1. Mo2Al8Si (molybdenum aluminum silicide) in C2/m, no. 12: r2SCAN meta-GGA interband contribution to ε_2 at 0.5 eV 55, interband contribution to ε_2 at 0.75 eV 27, interband contribution to ε_2 at 1 eV 19, interband contribution to ε_2 at 1.25 eV 21, interband contribution to ε_2 at 1.5 eV 19, interband contribution to ε_2 at 2 eV 21
2. NbIrSi in Pnma, (111) surface: r2SCAN meta-GGA vacuum work function 4.48 eV
3. Ba7Ru4O15Br2 in R-3m, no. 166: r2SCAN meta-GGA absorption cross section per particle volume (C_abs/V) for a small sphere immersed in water, 400 to 700 nm 3.9 μm²/μm³, absorption cross section per particle volume (C_abs/V) for a small sphere immersed in water, 700 to 1350 nm 4.8 μm²/μm³
4. β-SnSe in Cmcm, F on Se's site: HSE06 hybrid DFT (remark: By its imaginary polar vibration the perfect crystal would distort at 0 K, and these numbers are for the undistorted form) E(+/0) - E_VBM 0.48 eV, E_CBM - E(+/0) 0.00 eV
5. Cu2InSnSe4 (copper indium tin selenide) in I-42m, no. 121: r2SCAN+rVV10 N(E_F) with SOC 0.39 per eV per atom
6. C11H9Cl2NO5 in P-1, no. 2: r2SCAN+rVV10 mean net atomic charge of C from Bader analysis 0.43 e, mean net atomic charge of H from Bader analysis 0.36 e, mean net atomic charge of O from Bader analysis -1.22 e, mean net atomic charge of N from Bader analysis -1.38 e, mean net atomic charge of Cl from Bader analysis -0.24 e
7. BaZnSn intermetallic in P63/mmc, no. 194: PBEsol with spin–orbit coupling plasma frequency 1.8 eV, rms Fermi velocity 0.41 ×10⁶ m/s, logarithmic average phonon frequency ω_log 8.8 meV, λ-weighted rms phonon frequency √⟨ω²⟩ 11 meV, λ⟨ω²⟩ 20 meV², phonon energy at which the cumulative electron-phonon coupling λ(ω) reaches half its total 9.1 meV
8. PrRe2 intermetallic in P63/mmc, no. 194: r2SCAN meta-GGA reflectivity at 450 nm 58 %, reflectivity at 550 nm 63 %, reflectivity at 633 nm 63 %, reflectivity at 650 nm 63 %
9. Ta3B4 in Immm: r2SCAN meta-GGA incompressibility 309 GPa
10. LaAc2ThP4 in P2/m: r2SCAN+rVV10 resistivity × MFP, worst axis 32.2 ×10⁻¹⁶ Ω m²
11. MgZrN2 in R-3m: r2SCAN meta-GGA formation energy per atom -1.60 eV atom⁻¹
12. BaV10O15 (barium vanadium oxide) in Cmce, no. 64: r2SCAN+U elastic constant C11 289 GPa, elastic constant C12 112 GPa, elastic constant C13 125 GPa, elastic constant C22 272 GPa, elastic constant C23 126 GPa, elastic constant C33 286 GPa
13. monoclinic HfO2 in P21/c, no. 14, carbon–fluorine complex (C_O–F_O): HSE06 hybrid DFT E(4+/2+) - E_VBM 2.58 eV, E_CBM - E(4+/2+) 3.10 eV, E(2+/−) - E_VBM 2.73 eV, E_CBM - E(2+/−) 2.95 eV
14. scheelite CaWO4, at the r2SCAN geometry: B3LYP calculated bandgap 6.00 eV
15. InCl3 (indium chloride) in Cmcm, no. 63, (011) face: r2SCAN meta-GGA surface energy per unit area 0.13 J m⁻²
16. R-3m Al4C3(0001) on P63/mmc GaSe(0001): r2SCAN+rVV10 ideal work of separation (W_sep) 0.32 J m⁻², shortest nearest-neighbour distance across the interface 3.27 Å, interface dipole -0.04 eV
17. Ti2NbAl5 intermetallic in Pmmm, no. 47: HSE06 hybrid DFT cell volume per atom 15.9 Å3/atom
18. Sr2CuZnO4 (strontium copper zinc oxide) in P4/mmm, no. 123, in the Ba2CuZnO4 lattice: PBEsol+DMFT maximum long-time d-shell magnetic moment in the paramagnetic phase 0.774 Bohr magnetons, largest instantaneous d-shell moment m_inst 0.912 Bohr magnetons
19. ordered Sc0.2Ga0.8N in I4/m, no. 87: DFT (PBEsol) lowest optical phonon frequency at Γ (imaginary shown as negative) 61.54 1/cm, relative permittivity ε_r (electronic contribution, averaged over directions) 8.850, directionally averaged long-wavelength refractive index 2.975
20. Fe6OF11 in Amm2, no. 38: r2SCAN+U distance to the convex hull 15 meV per atom, ρ 4.31 g/cc
21. SrUMoO6 in C2/c: r2SCAN+U shifted to the HSE06 gap refractive index (589 nm, 8° from c) 1.97, RI at 589 nm (along b) 2.39, 589 nm index of refraction with vibration direction approximately normal to (100) 2.54
22. Ba2Sn2Sb2P in C2/m, 119Sn Mössbauer spectrum: r2SCAN+rVV10 Sn Mössbauer shift δ (w.r.t. CaSnO3 or SnO2) 2.44 mm/s, Sn quadrupole splitting -0.40 mm/s, tin electric field gradient (V_zz) 4.66 ×10²¹ V/m², asymmetry parameter of the electric field gradient at Sn 0.39
23. RuCo3NiAg3 in P1, P1 order with 40% unlike pairs: DFT-LDA calculated bandgap 0.00 eV
24. Ca5AgIn4 intermetallic in P4/mmm, no. 123: r2SCAN meta-GGA absorption cross section per particle volume (C_abs/V) for a small sphere immersed in water, 400 to 700 nm 28 μm²/μm³, absorption cross section per particle volume (C_abs/V) for a small sphere immersed in water, 700 to 1350 nm 5.6 μm²/μm³
25. pyrite-type MnS2: vdW-DF3-opt2 net spin moment 0.33 Bohr magnetons per atom
26. Y5MgRu4 intermetallic in P4/mmm, no. 123: r2SCAN meta-GGA lightness (L*) 74, CIELAB red-green coordinate a* 4, yellowness (b*) 6, chroma (C*_ab) 7
27. Ba2Cu2Cd2S5 (barium copper cadmium sulfide) in C2/m, no. 12: HSE06 hybrid DFT Debye temperature from elastic wave velocities 243.1 K
28. NiPd2Sn8 intermetallic in P-1, no. 2: r2SCAN meta-GGA nickel electric field gradient (V_zz) 0.53 ×10²¹ V/m², asymmetry parameter of the electric field gradient at Ni 0.99, unsigned quadrupole coupling constant (QCC) of Ni 2.08 MHz, maximum nickel nuclear quadrupole resonance (NQR) frequency 1.20 MHz, palladium electric field gradient (V_zz) -2.95 ×10²¹ V/m², asymmetry parameter of the electric field gradient at Pd 0.97
29. CoP2O7 in P21/c, no. 14: r2SCAN+U cobalt electric field gradient (V_zz) -14.6 ×10²¹ V/m², asymmetry parameter of the electric field gradient at Co 0.16, unsigned quadrupole coupling constant (QCC) of Co 148 MHz, maximum cobalt nuclear quadrupole resonance (NQR) frequency 31.7 MHz
30. SrIr2Zn3 intermetallic in P6/mmm, no. 191: r2SCAN meta-GGA density of states at the Fermi level 0.41 per eV per atom
31. a-Si0.61P0.25Al0.14O2.06: r2SCAN+rVV10 (remark: a learned potential made the glass; the cells have voids; this method failed its lab check; its conductivities tend to be low) Allen–Feldman κ at 100 K 0.425 W m⁻¹ K⁻¹, Allen–Feldman κ at 150 K 0.587 W m⁻¹ K⁻¹, Allen–Feldman κ at 200 K 0.701 W m⁻¹ K⁻¹, Allen–Feldman κ at 250 K 0.784 W m⁻¹ K⁻¹, Allen–Feldman κ at 400 K 0.934 W m⁻¹ K⁻¹, Allen–Feldman κ at 500 K 0.989 W m⁻¹ K⁻¹
32. Ta4AlC3 in P63/mmc, dilute O solute on C's site: r2SCAN meta-GGA solution energy E_sol at solute saturation 3.09 eV, ΔV 1.0 Å³ per solute atom